{"compound": "La3PS6", "space_group": "Cmc2_1", "method": "r2SCAN + SOC", "valence spin splitting [meV]": 0.00, "conduction spin splitting [meV]": 0.00}
{"compound": "ordered InAs0.5P0.5", "space_group": "I-42d", "system": "valence-band holes", "method": "r2SCAN + SOC", "remark": "The undoped crystal's own electrons and holes change the coefficient by 10 μV/K or more up to 10¹⁸ per cm³ at 600 K and up to 10¹⁹ at 900 K, and the second set's often at heavier doping and lower temperature too. Those values hang on the gap, and on giving electrons and holes the same relaxation time. r2SCAN usually makes a gap too narrow. HSE06 gives these bands a gap of 0.88 eV", "Seebeck coefficient at 900 K (doping 1e+18 per cm³) [μV/K]": 106, "Seebeck coefficient at 900 K (doping 1e+19 per cm³) [μV/K]": 448, "Seebeck coefficient at 900 K (doping 1e+20 per cm³) [μV/K]": 273, "Seebeck coefficient at 900 K (doping 1e+21 per cm³) [μV/K]": 118}